Q: What does DFT (r2SCAN) give for Zn3TeO6 [C2/c, monoclinic]?
A: The E_hull is 6 meV per atom, the cohesive energy (E_coh) is 3.84 eV/atom, the ρ is 6.15 g/cc and the formation energy with SOC is -1.459 eV/atom.

Task: estimate the DFT (r2SCAN) result for the silver phosphide Ag2P7 [C2/m, monoclinic].
Answer: E_hull 4 meV per atom, cohesive energy (E_coh) 3.33 eV/atom and ρ 3.91 g/cc

Q: What does DFT (r2SCAN) give for BaSn(IO3)6 [R3, rhombohedral]?
A: The E_hull is 0.0 meV per atom, the cohesive energy (E_coh) is 3.20 eV/atom, the ρ is 5.15 g/cc and the formation energy with SOC is -0.721 eV/atom.

Task: estimate the r2SCAN+rVV10 result for CaZn2Br6·6H2O [C2/m, monoclinic].
Answer: E_hull 12 meV per atom, cohesive energy (E_coh) 3.41 eV/atom and ρ 2.99 g/cc